Q: What does r²SCAN give for intermetallic LaScPt₂Al (I4̄m2)?
A: The bandwidth of hyperbolic dispersion is 0.00 eV and the average interband ε₂ between 800 and 2500 nm is 38.